DFT results

Zr₂SSeTe₂ in Imm2, No. 44; r2SCAN; volume of the unit cell (12 atoms) 356.0 Å³
Hg$_{2}$SSe in P3m1, trigonal; LDA; volume of the unit cell 106.3 Å³; number of formula units Z 1; volume per atom 26.58 Å³
MgBe$_{2}$F$_{6}$ in C2, monoclinic; r2SCAN0; volume of the unit cell (Z = 2) 229.5 Å³; volume per atom 12.75 Å³
half-Heusler ScAuSn in F-43m; PBEsol+SOC; volume of the unit cell (12 atoms) 263.6 Å³
YSi2 in P6/mmm; LDA; volume of the unit cell 54.11 Å³; number of atoms in the cell 3; volume per atom 18.04 Å³
MgY6Ru5 in Immm; r2SCAN; volume of the unit cell (24 atoms) 490.4 Å³; volume per atom 20.43 Å³
RbEu(CO3)2 in R-3; r2SCAN; volume of the unit cell (hexagonal axes, Z = 3) 462.0 Å³; volume per atom 15.40 Å³
AgGa$_{2}$AsSe$_{2}$ in I-4m2, tetragonal; PET-MAD-S 1.6 (machine-learned potential); volume of the unit cell (Z = 2) 291.3 Å³; volume per atom 24.27 Å³
HgZr2TiS6 in P-3m1; r2SCAN; volume of the unit cell 478.2 Å³; number of formula units Z 2
YTlGeI$_{6}$ in P312, trigonal; r2SCAN; volume of the unit cell (9 atoms) 394.8 Å³
TaV$_{2}$Si$_{6}$ in C222, orthorhombic; PET-OMat-S (machine-learned potential); volume of the unit cell 243.2 Å³; number of atoms in the cell 18; volume per atom 13.51 Å³
InGa$_{4}$AlN$_{6}$ in P3, trigonal; PET-OMAD-S (machine-learned potential); volume of the unit cell (Z = 1) 141.9 Å³
ZrOs$_{2}$ in P6$_{3}$/mmc, hexagonal; r2SCAN; volume of the unit cell (Z = 4) 200.8 Å³
Zn(OH)2 in P212121; r2SCAN; volume of the unit cell (Z = 4) 209.2 Å³
LiCuO in Cmcm, orthorhombic; SevenNet-0 (machine-learned potential); volume of the unit cell 161.3 Å³; number of formula units Z 4; volume per atom 13.44 Å³
cubic PbZrO3 in Pm-3m; SevenNet-l3i5 (machine-learned potential); volume of the unit cell (5 atoms) 74.61 Å³